When inverse spinel CuCo₂O₄ [Imma] is calculated with HSE06, the largest absolute integrated magnetization in any Co atomic sphere is 2.55 μB, the largest absolute integrated magnetization in any Cu atomic sphere is 1.08 μB and the largest absolute integrated magnetization in any O atomic sphere is 0.33 μB.

We ran HSE06 on LuMnF7 [P21/m] and found that its largest absolute integrated magnetization in any Mn atomic sphere is 2.49 μB.

When KRa₂Cr₂F₁₁ [I4/mmm] is calculated with HSE06, the largest absolute integrated magnetization in any Cr atomic sphere is 2.40 μB.

We ran HSE06 on CoP₄O₁₂ [P-1] and found that its largest absolute integrated magnetization in any Co atomic sphere is 3.19 μB and its largest absolute integrated magnetization in any O atomic sphere is 0.35 μB.

We ran HSE06 on MgCrSi₂O₆ [C2/c] and found that its largest absolute integrated magnetization in any Cr atomic sphere is 3.17 μB.

We ran HSE06 on Ca₃Ti₈S₁₆ [C2/m] and found that its largest absolute integrated magnetization in any Ti atomic sphere is 0.72 μB.

When PdSbO4 [I41md] is calculated with HSE06, the largest absolute integrated magnetization in any Pd atomic sphere is 0.68 μB.

When RbNiAsCl₆ [P312] is calculated with HSE06, the largest absolute integrated magnetization in any Ni atomic sphere is 1.70 μB.

When CaLaFe₂O₆ [P2₁/m] is calculated with HSE06, the largest absolute integrated magnetization in any Fe atomic sphere is 3.95 μB.

When TlHgF₆ [P-1] is calculated with HSE06, the largest absolute integrated magnetization in any Hg atomic sphere is 0.36 μB and the largest absolute integrated magnetization in any F atomic sphere is 0.16 μB.

We ran HSE06 on CaUTaO₆ [P-31c] and found that its largest absolute integrated magnetization in any U atomic sphere is 0.89 μB.

We ran HSE06 on Ti2ICl5 [Amm2] and found that its largest absolute integrated magnetization in any Ti atomic sphere is 0.73 μB.